Calculated properties

crystal & space group & system & theory & remark & result \\
\hline
amorphous Zn80Ge20 oxide & - & - & r2SCAN+rVV10 & a learned potential made the glass; this method failed its lab check; its conductivities tend to be low & κ$_{AF}$(100 K) 0.445 W m-1 K-1; κ$_{AF}$(150 K) 0.554 W m-1 K-1; κ$_{AF}$(200 K) 0.623 W m-1 K-1; κ$_{AF}$(250 K) 0.668 W m-1 K-1; κ$_{AF}$(400 K) 0.737 W m-1 K-1; κ$_{AF}$(500 K) 0.758 W m-1 K-1 \\
hexagonal GaMnY$_3$S$_7$ & No. 173 & at 300 K & DFT-r2SCAN & - & single-grain lattice thermal conductivity κ$_l$ (a axis, 100 nm grain) 1.1 W m-1 K-1; b-axis κ$_{ph}$ within one 100 nm crystallite 1.1 W m-1 K-1; intragranular κ$_{lat}$ along the c axis (grain size 100 nm) 1.9 W m-1 K-1 \\
Ni3SiB & C2/m & (100) surface, no spin & DFT-r2SCAN & - & work function 4.93 eV \\
rhombohedral In$_4$Sr$_2$BaO$_9$ & No. 155 & - & DFT-PBEsol & - & mean electronic dielectric constant ε$_∞$ 4.617; orientationally averaged refractive index in the long-wavelength limit 2.149; optical anisotropy Δn (n$_e$ − n$_o$) 0.041 \\
monoclinic Li$_2$NiCrP$_2$O$_8$ & No. 11 & - & r2SCAN+U & - & mean Bader basin volume V$_{Bader}$ of Li 3.1 Å^3; mean Bader basin volume V$_{Bader}$ of Ni 9.4 Å^3; mean Bader basin volume V$_{Bader}$ of Cr 10.4 Å^3; mean Bader basin volume V$_{Bader}$ of P 2.8 Å^3; mean Bader basin volume V$_{Bader}$ of O 13.9 Å^3 \\
monoclinic CoNb$_2$P$_6$O$_{21}$ & No. 14 & - & r2SCAN+U & - & Co 3d orbital occupancy per atom 7.1; normalized first moment of the occupied Co 3d projected density of states about the VBM -1.98 eV; Nb 4d orbital occupancy per atom 2.5; normalized first moment of the occupied Nb 4d projected density of states about the VBM -6.36 eV; P 3p orbital occupancy per atom 1.0; normalized first moment of the occupied P 3p projected density of states about the VBM -6.82 eV \\
orthorhombic MoW$_5$ & No. 65 & - & DFT-r2SCAN & - & shear modulus G 156 GPa; E 401 GPa; Poisson's ratio 0.29; mass density 17.7 g/cm^3; B 312 GPa; universal anisotropy 0.05 \\
hexagonal GeSb2Te4 & R-3m & Sb vacancy & r2SCAN+rVV10 with HSE06 band edges & - & (0/−) thermodynamic transition level above the valence band edge 0.00 eV; (0/−) thermodynamic transition level below the conduction band edge 0.52 eV; (−/2−) thermodynamic transition level above the valence band edge 0.00 eV; (−/2−) thermodynamic transition level below the conduction band edge 0.52 eV; (2−/3−) thermodynamic transition level above the valence band edge 0.01 eV; (2−/3−) thermodynamic transition level below the conduction band edge 0.52 eV \\
AlVO4 & Cmcm & - & DFT-r2SCAN & - & root-mean-square displacement of aluminum atoms along a at 298 K 0.066 Å; root-mean-square displacement of aluminum atoms along b at 298 K 0.067 Å; rms thermal displacement of Al atoms parallel to c at 298 K 0.061 Å; root-mean-square displacement of vanadium atoms along a at 298 K 0.054 Å; root-mean-square displacement of vanadium atoms along b at 298 K 0.057 Å; rms thermal displacement of V atoms parallel to c at 298 K 0.063 Å \\
CuNi2TeO6 & P1 & - & r2SCAN+U & - & magnetic moment at the Cu site 0.72 Bohr magnetons \\
P-3m1 La2O3(0001) on C2/m MgV2O6(001) & - & - & r2SCAN+rVV10 with HSE06 band edges & - & band offset VBM(La$_2$O$_3$) − VBM(MgV$_2$O$_6$) 0.50 eV; band offset CBM(La$_2$O$_3$) − CBM(MgV$_2$O$_6$) 1.79 eV \\
tetragonal V$_2$Se & No. 129 & - & DFT-HSE06 & - & calculated E$_g$ 0.00 eV \\
SrTiF5 & C2/c & at 6 GPa & r2SCANh & - & magnetic moment 0.14 Bohr magnetons per atom \\
hexagonal WMoN$_4$ & No. 187 & 1 + 1 superlattice & DFT-HSE06 & - & cell volume per atom 9.3 Å³/atom \\
orthorhombic Ag$_2$TeS$_2$Se & No. 36 & (010)-oriented surface, 8.4 Å film & optB88-vdW & - & CBM depth below vacuum 4.16 eV \\
monoclinic Pb$_3$Ge$_3$S$_2$Se$_2$Te$_2$ & No. 8 & - & DFT-PBEsol & - & minimum optical phonon frequency ω$_{min}$ at the Γ point (imaginary modes negative) -46.33 cm⁻¹ \\